{"formula": "Fe12Ga2SiGe", "sg": "I4/mmm", "xc": "MACE-MPA-0 (machine-learned potential)", "volume of the conventional unit cell [Å³]": 382.1, "number of formula units Z": 2}
{"formula": "MgCd2Co3O6", "sg": "P3m1", "xc": "PBE", "volume of the conventional unit cell [Å³]": 161.7, "number of atoms in the cell": 12}